{"compound": "non-crystalline SiO2–La2O3–TiO2 (74 mol% SiO2, 10.5 mol% La2O3, 15.5 mol% TiO2)", "method": "r2SCAN+rVV10", "remark": "a learned potential made the glass; this method failed its lab check; its conductivities tend to be low", "thermal conductivity at 100 K from Allen-Feldman theory [W/(m·K)]": 0.374, "thermal conductivity at 150 K from Allen-Feldman theory [W/(m·K)]": 0.502, "thermal conductivity at 200 K from Allen-Feldman theory [W/(m·K)]": 0.590, "thermal conductivity at 250 K from Allen-Feldman theory [W/(m·K)]": 0.655, "thermal conductivity at 400 K from Allen-Feldman theory [W/(m·K)]": 0.770, "thermal conductivity at 500 K from Allen-Feldman theory [W/(m·K)]": 0.813}
{"compound": "non-crystalline TiO2–SiO2–GeO2–La2O3 (72.2 mol% TiO2, 15.5 mol% SiO2, 9.3 mol% GeO2, 3.1 mol% La2O3)", "method": "r2SCAN+rVV10", "remark": "a learned potential made the glass; this method failed its lab check; its conductivities tend to be low", "thermal conductivity at 100 K from Allen-Feldman theory [W/(m·K)]": 0.460, "thermal conductivity at 150 K from Allen-Feldman theory [W/(m·K)]": 0.660, "thermal conductivity at 200 K from Allen-Feldman theory [W/(m·K)]": 0.805, "thermal conductivity at 250 K from Allen-Feldman theory [W/(m·K)]": 0.910, "thermal conductivity at 400 K from Allen-Feldman theory [W/(m·K)]": 1.09, "thermal conductivity at 500 K from Allen-Feldman theory [W/(m·K)]": 1.14}
{"compound": "non-crystalline TiO2-ZrO2 (molar ratio 78:22)", "method": "r2SCAN+rVV10", "remark": "a learned potential made the glass; this method failed its lab check; its conductivities tend to be low", "thermal conductivity at 600 K from Allen-Feldman theory [W/(m·K)]": 1.38}
{"compound": "non-crystalline Ge11Se81S8 (at.%)", "method": "r2SCAN+rVV10", "remark": "a learned potential made the glass; this method failed its lab check; its conductivities tend to be low", "thermal conductivity at 600 K from Allen-Feldman theory [W/(m·K)]": 0.127}
{"compound": "non-crystalline In2O3–SnO2–Al2O3 (78.7 mol% In2O3, 14.8 mol% SnO2, 6.5 mol% Al2O3)", "method": "r2SCAN+rVV10", "remark": "a learned potential made the glass; this method failed its lab check; its conductivities tend to be low", "thermal conductivity at 100 K from Allen-Feldman theory [W/(m·K)]": 0.443, "thermal conductivity at 150 K from Allen-Feldman theory [W/(m·K)]": 0.586, "thermal conductivity at 200 K from Allen-Feldman theory [W/(m·K)]": 0.685, "thermal conductivity at 250 K from Allen-Feldman theory [W/(m·K)]": 0.753, "thermal conductivity at 400 K from Allen-Feldman theory [W/(m·K)]": 0.854, "thermal conductivity at 500 K from Allen-Feldman theory [W/(m·K)]": 0.884}
{"compound": "non-crystalline Ta2O5–TiO2 (55 mol% Ta2O5, 45 mol% TiO2)", "method": "r2SCAN+rVV10", "remark": "a learned potential made the glass; this method failed its lab check; its conductivities tend to be low", "thermal conductivity at 100 K from Allen-Feldman theory [W/(m·K)]": 0.365, "thermal conductivity at 150 K from Allen-Feldman theory [W/(m·K)]": 0.502, "thermal conductivity at 200 K from Allen-Feldman theory [W/(m·K)]": 0.602, "thermal conductivity at 250 K from Allen-Feldman theory [W/(m·K)]": 0.675, "thermal conductivity at 400 K from Allen-Feldman theory [W/(m·K)]": 0.802, "thermal conductivity at 500 K from Allen-Feldman theory [W/(m·K)]": 0.845}
{"compound": "non-crystalline Ge16Te22Se62 (at.%)", "method": "r2SCAN+rVV10", "remark": "a learned potential made the glass; this method failed its lab check; its conductivities tend to be low", "thermal conductivity at 100 K from Allen-Feldman theory [W/(m·K)]": 0.121, "thermal conductivity at 150 K from Allen-Feldman theory [W/(m·K)]": 0.126, "thermal conductivity at 200 K from Allen-Feldman theory [W/(m·K)]": 0.129, "thermal conductivity at 250 K from Allen-Feldman theory [W/(m·K)]": 0.130, "thermal conductivity at 400 K from Allen-Feldman theory [W/(m·K)]": 0.131, "thermal conductivity at 500 K from Allen-Feldman theory [W/(m·K)]": 0.132}
{"compound": "non-crystalline Si0.59Al0.3Zr0.11O1.04N0.54", "method": "r2SCAN+rVV10", "remark": "a learned potential made the glass; this method failed its lab check; its conductivities tend to be low", "thermal conductivity at 100 K from Allen-Feldman theory [W/(m·K)]": 0.444, "thermal conductivity at 150 K from Allen-Feldman theory [W/(m·K)]": 0.671, "thermal conductivity at 200 K from Allen-Feldman theory [W/(m·K)]": 0.840, "thermal conductivity at 250 K from Allen-Feldman theory [W/(m·K)]": 0.966, "thermal conductivity at 400 K from Allen-Feldman theory [W/(m·K)]": 1.19, "thermal conductivity at 500 K from Allen-Feldman theory [W/(m·K)]": 1.26}
{"compound": "non-crystalline Ge7Te38S55 (at.%)", "method": "r2SCAN+rVV10", "remark": "a learned potential made the glass; this method failed its lab check; its conductivities tend to be low", "thermal conductivity at 100 K from Allen-Feldman theory [W/(m·K)]": 0.131, "thermal conductivity at 150 K from Allen-Feldman theory [W/(m·K)]": 0.138, "thermal conductivity at 200 K from Allen-Feldman theory [W/(m·K)]": 0.141, "thermal conductivity at 250 K from Allen-Feldman theory [W/(m·K)]": 0.143, "thermal conductivity at 400 K from Allen-Feldman theory [W/(m·K)]": 0.145, "thermal conductivity at 500 K from Allen-Feldman theory [W/(m·K)]": 0.145}
{"compound": "non-crystalline Ge15P15Te35Se35 (at.%)", "method": "r2SCAN+rVV10", "remark": "a learned potential made the glass; this method failed its lab check; its conductivities tend to be low", "thermal conductivity at 600 K from Allen-Feldman theory [W/(m·K)]": 0.124}
{"compound": "non-crystalline Ge50Te33Se17 (at.%)", "method": "r2SCAN+rVV10", "remark": "a learned potential made the glass; this method failed its lab check; its conductivities tend to be low", "thermal conductivity at 100 K from Allen-Feldman theory [W/(m·K)]": 0.169, "thermal conductivity at 150 K from Allen-Feldman theory [W/(m·K)]": 0.179, "thermal conductivity at 200 K from Allen-Feldman theory [W/(m·K)]": 0.183, "thermal conductivity at 250 K from Allen-Feldman theory [W/(m·K)]": 0.185, "thermal conductivity at 400 K from Allen-Feldman theory [W/(m·K)]": 0.187, "thermal conductivity at 500 K from Allen-Feldman theory [W/(m·K)]": 0.187}
{"compound": "non-crystalline TiO2–TeO2 (29 mol% TiO2, 71 mol% TeO2)", "method": "r2SCAN+rVV10", "remark": "a learned potential made the glass; this method failed its lab check; its conductivities tend to be low", "thermal conductivity at 600 K from Allen-Feldman theory [W/(m·K)]": 0.720}
{"compound": "non-crystalline H22N6Si72 (1.981 g/cc)", "method": "r2SCAN+rVV10", "remark": "a learned potential made the glass; this method failed its lab check; its conductivities tend to be low", "thermal conductivity at 100 K from Allen-Feldman theory [W/(m·K)]": 0.325, "thermal conductivity at 150 K from Allen-Feldman theory [W/(m·K)]": 0.419, "thermal conductivity at 200 K from Allen-Feldman theory [W/(m·K)]": 0.473, "thermal conductivity at 250 K from Allen-Feldman theory [W/(m·K)]": 0.506, "thermal conductivity at 400 K from Allen-Feldman theory [W/(m·K)]": 0.550, "thermal conductivity at 500 K from Allen-Feldman theory [W/(m·K)]": 0.562}
{"compound": "non-crystalline Al2O3–ZrO2–SiO2 (48.1 mol% Al2O3, 35.6 mol% ZrO2, 16.3 mol% SiO2)", "method": "r2SCAN+rVV10", "remark": "a learned potential made the glass; this method failed its lab check; its conductivities tend to be low", "thermal conductivity at 600 K from Allen-Feldman theory [W/(m·K)]": 1.37}
{"compound": "non-crystalline B74H18N8 (2.446 g/cc)", "method": "r2SCAN+rVV10", "remark": "a learned potential made the glass; the glass is under strong stress; this method failed its lab check; its conductivities tend to be low", "thermal conductivity at 600 K from Allen-Feldman theory [W/(m·K)]": 2.09}
{"compound": "amorphous Si94La6 oxynitride with 35% N", "method": "r2SCAN+rVV10", "remark": "a learned potential made the glass; this method failed its lab check; its conductivities tend to be low", "thermal conductivity at 100 K from Allen-Feldman theory [W/(m·K)]": 0.412, "thermal conductivity at 150 K from Allen-Feldman theory [W/(m·K)]": 0.617, "thermal conductivity at 200 K from Allen-Feldman theory [W/(m·K)]": 0.769, "thermal conductivity at 250 K from Allen-Feldman theory [W/(m·K)]": 0.882, "thermal conductivity at 400 K from Allen-Feldman theory [W/(m·K)]": 1.09, "thermal conductivity at 500 K from Allen-Feldman theory [W/(m·K)]": 1.16}